| crystal | symmetry | theory | result |
|---|---|---|---|
| CrSBr | Pmmn | r2SCAN+rVV10 | F_vib including zero-point energy at 50 K 39 meV atom⁻¹; F_vib including zero-point energy at 100 K 36 meV atom⁻¹; F_vib including zero-point energy at 200 K 20 meV atom⁻¹; F_vib including zero-point energy at 298 K -6 meV atom⁻¹; F_vib including zero-point energy at 600 K -127 meV atom⁻¹; F_vib including zero-point energy at 1000 K -346 meV atom⁻¹ |
| Cu2NiSiS4 | Fmm2 | DFT-r2SCAN | F_vib including zero-point energy at 50 K 44 meV atom⁻¹; F_vib including zero-point energy at 100 K 42 meV atom⁻¹; F_vib including zero-point energy at 200 K 27 meV atom⁻¹; F_vib including zero-point energy at 298 K 3 meV atom⁻¹; F_vib including zero-point energy at 600 K -110 meV atom⁻¹; F_vib including zero-point energy at 1000 K -318 meV atom⁻¹ |
| Ba2CaCu2HgO6 | P4/mmm | DFT-r2SCAN | F_vib including zero-point energy at 50 K 47 meV atom⁻¹; F_vib including zero-point energy at 100 K 44 meV atom⁻¹; F_vib including zero-point energy at 200 K 29 meV atom⁻¹; F_vib including zero-point energy at 298 K 5 meV atom⁻¹; F_vib including zero-point energy at 600 K -108 meV atom⁻¹; F_vib including zero-point energy at 1000 K -315 meV atom⁻¹ |
| Fe(SeO4)F | P-1 | r2SCAN+U | F_vib including zero-point energy at 50 K 72 meV atom⁻¹; F_vib including zero-point energy at 100 K 70 meV atom⁻¹; F_vib including zero-point energy at 200 K 60 meV atom⁻¹; F_vib including zero-point energy at 298 K 44 meV atom⁻¹; F_vib including zero-point energy at 600 K -43 meV atom⁻¹; F_vib including zero-point energy at 1000 K -212 meV atom⁻¹ |
| C2H10CdCl4N2 | P21/c | r2SCAN+rVV10 | F_vib including zero-point energy at 50 K 206 meV atom⁻¹; F_vib including zero-point energy at 100 K 204 meV atom⁻¹; F_vib including zero-point energy at 200 K 195 meV atom⁻¹; F_vib including zero-point energy at 298 K 180 meV atom⁻¹; F_vib including zero-point energy at 600 K 114 meV atom⁻¹; F_vib including zero-point energy at 1000 K -11 meV atom⁻¹ |
| CaNbSbO6 | P-31c | DFT-r2SCAN | F_vib including zero-point energy at 50 K 69 meV atom⁻¹; F_vib including zero-point energy at 100 K 68 meV atom⁻¹; F_vib including zero-point energy at 200 K 59 meV atom⁻¹; F_vib including zero-point energy at 298 K 43 meV atom⁻¹; F_vib including zero-point energy at 600 K -41 meV atom⁻¹; F_vib including zero-point energy at 1000 K -208 meV atom⁻¹ |
| Ca2AsI | R-3m | r2SCAN+rVV10 | F_vib including zero-point energy at 50 K 24 meV atom⁻¹; F_vib including zero-point energy at 100 K 19 meV atom⁻¹; F_vib including zero-point energy at 200 K -5 meV atom⁻¹; F_vib including zero-point energy at 298 K -40 meV atom⁻¹; F_vib including zero-point energy at 600 K -191 meV atom⁻¹; F_vib including zero-point energy at 1000 K -452 meV atom⁻¹ |
| AmAsO4 | I41/a | DFT-r2SCAN | F_vib including zero-point energy at 50 K 69 meV atom⁻¹; F_vib including zero-point energy at 100 K 68 meV atom⁻¹; F_vib including zero-point energy at 200 K 57 meV atom⁻¹; F_vib including zero-point energy at 298 K 40 meV atom⁻¹; F_vib including zero-point energy at 600 K -49 meV atom⁻¹; F_vib including zero-point energy at 1000 K -221 meV atom⁻¹ |
| CaAg2Ge2 | I4/mmm | DFT-r2SCAN | F_vib including zero-point energy at 50 K 23 meV atom⁻¹; F_vib including zero-point energy at 100 K 17 meV atom⁻¹; F_vib including zero-point energy at 200 K -8 meV atom⁻¹; F_vib including zero-point energy at 298 K -44 meV atom⁻¹; F_vib including zero-point energy at 600 K -200 meV atom⁻¹; F_vib including zero-point energy at 1000 K -466 meV atom⁻¹ |
| layered antiperovskite Li7O2Br3 | - | DFT-r2SCAN | F_vib including zero-point energy at 50 K 51 meV atom⁻¹; F_vib including zero-point energy at 100 K 48 meV atom⁻¹; F_vib including zero-point energy at 200 K 36 meV atom⁻¹; F_vib including zero-point energy at 298 K 14 meV atom⁻¹; F_vib including zero-point energy at 600 K -90 meV atom⁻¹; F_vib including zero-point energy at 1000 K -286 meV atom⁻¹ |
| Hg4TeS3 | Pmn21 | r2SCAN+rVV10 | F_vib including zero-point energy at 50 K 20 meV atom⁻¹; F_vib including zero-point energy at 100 K 10 meV atom⁻¹; F_vib including zero-point energy at 200 K -23 meV atom⁻¹; F_vib including zero-point energy at 298 K -68 meV atom⁻¹; F_vib including zero-point energy at 600 K -248 meV atom⁻¹; F_vib including zero-point energy at 1000 K -546 meV atom⁻¹ |
| Cd2ZnS3 | Imm2 | DFT-r2SCAN | F_vib including zero-point energy at 50 K 33 meV atom⁻¹; F_vib including zero-point energy at 100 K 29 meV atom⁻¹; F_vib including zero-point energy at 298 K -22 meV atom⁻¹; F_vib including zero-point energy at 600 K -158 meV atom⁻¹; F_vib including zero-point energy at 1000 K -397 meV atom⁻¹ |
| RbAl(NH2)4 | P4/n | r2SCAN+rVV10 | F_vib including zero-point energy at 50 K 206 meV atom⁻¹; F_vib including zero-point energy at 100 K 204 meV atom⁻¹; F_vib including zero-point energy at 200 K 197 meV atom⁻¹; F_vib including zero-point energy at 298 K 184 meV atom⁻¹; F_vib including zero-point energy at 600 K 122 meV atom⁻¹; F_vib including zero-point energy at 1000 K 0.0 meV atom⁻¹ |
| Ni(ClO4)2 | R-3 | r2SCAN+rVV10 | F_vib including zero-point energy at 50 K 94 meV atom⁻¹; F_vib including zero-point energy at 100 K 92 meV atom⁻¹; F_vib including zero-point energy at 200 K 83 meV atom⁻¹; F_vib including zero-point energy at 298 K 69 meV atom⁻¹; F_vib including zero-point energy at 600 K -8 meV atom⁻¹; F_vib including zero-point energy at 1000 K -159 meV atom⁻¹ |
| trirutile ZnTa2O6 | - | DFT-r2SCAN | F_vib including zero-point energy at 50 K 66 meV atom⁻¹; F_vib including zero-point energy at 100 K 64 meV atom⁻¹; F_vib including zero-point energy at 200 K 54 meV atom⁻¹; F_vib including zero-point energy at 298 K 36 meV atom⁻¹; F_vib including zero-point energy at 600 K -54 meV atom⁻¹; F_vib including zero-point energy at 1000 K -228 meV atom⁻¹ |
| C4H8BNaO4 | C2/c | r2SCAN+rVV10 | F_vib including zero-point energy at 50 K 207 meV atom⁻¹; F_vib including zero-point energy at 100 K 206 meV atom⁻¹; F_vib including zero-point energy at 200 K 200 meV atom⁻¹; F_vib including zero-point energy at 298 K 191 meV atom⁻¹; F_vib including zero-point energy at 600 K 143 meV atom⁻¹; F_vib including zero-point energy at 1000 K 44 meV atom⁻¹ |
| B1 PbSe | - | r2SCAN+rVV10 | F_vib including zero-point energy at 50 K 13 meV atom⁻¹; F_vib including zero-point energy at 100 K 3 meV atom⁻¹; F_vib including zero-point energy at 200 K -32 meV atom⁻¹; F_vib including zero-point energy at 298 K -79 meV atom⁻¹; F_vib including zero-point energy at 600 K -268 meV atom⁻¹; F_vib including zero-point energy at 1000 K -579 meV atom⁻¹ |
| Ba2CaCu3F14 | C2/c | DFT-r2SCAN | F_vib including zero-point energy at 50 K 48 meV atom⁻¹; F_vib including zero-point energy at 100 K 45 meV atom⁻¹; F_vib including zero-point energy at 200 K 32 meV atom⁻¹; F_vib including zero-point energy at 298 K 10 meV atom⁻¹; F_vib including zero-point energy at 600 K -98 meV atom⁻¹; F_vib including zero-point energy at 1000 K -299 meV atom⁻¹ |
| Al2CS | P-4m2 | DFT-r2SCAN | F_vib including zero-point energy at 50 K 74 meV atom⁻¹; F_vib including zero-point energy at 100 K 74 meV atom⁻¹; F_vib including zero-point energy at 200 K 68 meV atom⁻¹; F_vib including zero-point energy at 298 K 55 meV atom⁻¹; F_vib including zero-point energy at 600 K -19 meV atom⁻¹; F_vib including zero-point energy at 1000 K -171 meV atom⁻¹ |
| EuHCl | P4/nmm | DFT-r2SCAN | F_vib including zero-point energy at 50 K 70 meV atom⁻¹; F_vib including zero-point energy at 100 K 66 meV atom⁻¹; F_vib including zero-point energy at 200 K 50 meV atom⁻¹; F_vib including zero-point energy at 298 K 25 meV atom⁻¹; F_vib including zero-point energy at 600 K -85 meV atom⁻¹; F_vib including zero-point energy at 1000 K -284 meV atom⁻¹ |
| YAu2Si2 | I4/mmm | DFT-r2SCAN | F_vib including zero-point energy at 50 K 30 meV atom⁻¹; F_vib including zero-point energy at 100 K 24 meV atom⁻¹; F_vib including zero-point energy at 200 K 1 meV atom⁻¹; F_vib including zero-point energy at 298 K -33 meV atom⁻¹; F_vib including zero-point energy at 600 K -179 meV atom⁻¹; F_vib including zero-point energy at 1000 K -432 meV atom⁻¹ |
| BaSr2Sb2 | P-3m1 | r2SCAN+rVV10 | F_vib including zero-point energy at 50 K 15 meV atom⁻¹; F_vib including zero-point energy at 100 K 7 meV atom⁻¹; F_vib including zero-point energy at 200 K -25 meV atom⁻¹; F_vib including zero-point energy at 298 K -69 meV atom⁻¹; F_vib including zero-point energy at 600 K -249 meV atom⁻¹; F_vib including zero-point energy at 1000 K -547 meV atom⁻¹ |
| YCuAl | P-62m | DFT-r2SCAN | F_vib including zero-point energy at 50 K 31 meV atom⁻¹; F_vib including zero-point energy at 100 K 28 meV atom⁻¹; F_vib including zero-point energy at 200 K 10 meV atom⁻¹; F_vib including zero-point energy at 298 K -19 meV atom⁻¹; F_vib including zero-point energy at 600 K -150 meV atom⁻¹; F_vib including zero-point energy at 1000 K -383 meV atom⁻¹ |
| LaNi4B | P6/mmm | DFT-r2SCAN | F_vib including zero-point energy at 50 K 42 meV atom⁻¹; F_vib including zero-point energy at 100 K 39 meV atom⁻¹; F_vib including zero-point energy at 200 K 23 meV atom⁻¹; F_vib including zero-point energy at 298 K -2 meV atom⁻¹; F_vib including zero-point energy at 600 K -121 meV atom⁻¹; F_vib including zero-point energy at 1000 K -337 meV atom⁻¹ |